Computed values

4H-SiC, complex of a Si-on-C antisite and a C vacancy by HSE06 (remark: Si_C–v_C(-2) can rearrange into a lower defect; Si_C–v_C can rearrange into a lower defect) → pairing energy for Fermi level at the conduction band minimum (positive if bound) 1.17 eV